Calculated properties

formula; space group; method; remark; result
SrGeN2; I-42d; r²SCAN; signs depend on the cell's orientation; "Pockels tensor component r63 -3.33 pm/V; Pockels tensor component r41 -2.59 pm/V"
BeSiAsP; Cc; r²SCAN; signs depend on the cell's orientation; "Pockels tensor component r23 -0.82 pm/V; Pockels tensor component r13 0.81 pm/V; Pockels tensor component r42 -0.77 pm/V; Pockels tensor component r51 0.76 pm/V; Pockels tensor component r11 -0.33 pm/V; Pockels tensor component r53 0.16 pm/V"
GaPSe3S; P1; r2SCAN and r2SCAN+rVV10; signs depend on the cell's orientation; "Pockels tensor component r42 -1.97 pm/V; Pockels tensor component r11 -1.49 pm/V; Pockels tensor component r22 -1.35 pm/V; Pockels tensor component r31 -1.23 pm/V; Pockels tensor component r53 -1.18 pm/V; Pockels tensor component r12 0.94 pm/V"
ordered MgTe0.5S0.5; P3m1; r2SCAN and r2SCAN+rVV10; signs depend on the cell's orientation; "Pockels tensor component r33 -2.22 pm/V; Pockels tensor component r13 -0.30 pm/V; Pockels tensor component r22 0.21 pm/V; Pockels tensor component r51 0.04 pm/V"
ordered ZnTe0.5S0.5; P-4m2; r²SCAN; signs depend on the cell's orientation; "Pockels tensor component r51 -2.28 pm/V; Pockels tensor component r13 -2.20 pm/V"
LiNa3P2O7; C2221; r²SCAN; signs depend on the cell's orientation; "Pockels tensor component r41 -0.09 pm/V; Pockels tensor component r63 0.05 pm/V"
KNdSiS4; P21; r2SCAN and r2SCAN+rVV10; signs depend on the cell's orientation; "Pockels tensor component r63 -0.17 pm/V; Pockels tensor component r41 -0.09 pm/V"
SrGa4O7; Pmn21; r²SCAN; signs depend on the cell's orientation; "Pockels tensor component r13 2.07 pm/V; Pockels tensor component r33 1.65 pm/V; Pockels tensor component r51 1.47 pm/V; Pockels tensor component r23 0.93 pm/V; Pockels tensor component r42 0.23 pm/V"